First-principles data

In the lab, unstrained V3Sn (A15, Pm-3n) shows a band gap of 0 eV (a metal, no gap). Calculations on A15 V$_3$Sn (Pm$\bar{3}$n) (-3.6% uniaxial strain along [111]) with PBEsol+DMFT yield a theoretical band gap of 0.00 eV.